DFT results

| compound | space group | method | result |
|---|---|---|---|
| Cs3H2Br | P-3m1 | r2SCAN+rVV10 | principal component of the electric field gradient at the hydrogen site -0.016 ×10²¹ V/m²; η of the EFG at H 0.00; magnitude of the H quadrupole coupling constant 0.0011 MHz; highest nuclear quadrupole resonance frequency of hydrogen 0.0008 MHz; principal component of the electric field gradient at the bromine site 2.24 ×10²¹ V/m²; η of the EFG at Br 0.00 |
| CaGa2N2 | R-3m | r2SCAN's bands fitted to HSE06's (with spin-orbit coupling) | HSE06 band gap of the underlying bands, including spin–orbit coupling 2.35 eV |